DFT results

With r2SCAN meta-GGA, we obtain for RhPb/6H-SiC(0001) a specific interfacial energy of 0.36 J/m². Calculations on C49-TiSi2/Si(100), with interfacial Ge with r2SCAN meta-GGA yield a specific interfacial energy of 1.58 J/m². With r2SCAN meta-GGA, we obtain for Na/GaN(000-1) a specific interfacial energy of 1.56 J/m². Calculations on RhGe/Ge(100) with r2SCAN meta-GGA yield a specific interfacial energy of 1.06 J/m². Calculations on Ni3Si/Si(110), with interfacial Zr with r2SCAN meta-GGA yield a specific interfacial energy of 0.13 J/m². Calculations on NbPt2/c-BN(001) with r2SCAN meta-GGA yield a specific interfacial energy of 3.91 J/m². With r2SCAN meta-GGA, we obtain for CoSi/Si(110), with interfacial Zr a specific interfacial energy of 0.93 J/m². Calculations on YRh5/c-BN(001) with r2SCAN meta-GGA yield a specific interfacial energy of 2.83 J/m². Calculations on PdSi/InAs(110) with r2SCAN meta-GGA yield a specific interfacial energy of 0.68 J/m². Calculations on Ir on ZnTe(001) with r2SCAN meta-GGA yield a specific interfacial energy of 1.23 J/m². Calculations on ScSe/GaP(100) with r2SCAN meta-GGA yield a specific interfacial energy of 0.12 J/m². With r2SCAN meta-GGA, we obtain for Be/GaN(0001) a specific interfacial energy of 0.31 J/m². Calculations on AuSn/InGaAs2(001) with r2SCAN meta-GGA yield a specific interfacial energy of 0.61 J/m². With r2SCAN meta-GGA, we obtain for Ti3Ir on 3C-SiC(001) a specific interfacial energy of 1.37 J/m². With r2SCAN meta-GGA, we obtain for WC on InGaP2(001) a specific interfacial energy of 2.12 J/m². With r2SCAN meta-GGA, we obtain for Au3Cu on diamond(001) a specific interfacial energy of 4.72 J/m².